film of Ag(111) on BeAl$_{2}$O$_{4}$(100) / r2SCAN+rVV10 / equilibrium interfacial distance d$_{0}$ 2.14 Å
Pt(001) on ReO3(110) (rhenium trioxide structure) / r2SCAN+rVV10 / equilibrium interfacial distance d$_{0}$ 1.50 Å
film of TiAl(101) on MoN(10$\bar{1}$0) / r2SCAN+rVV10 / equilibrium interfacial distance d$_{0}$ 1.56 Å
film of Ag(111) on ZrO2-ended BaZrO$_{3}$(001) / r2SCAN+rVV10 / equilibrium interfacial distance d$_{0}$ 2.64 Å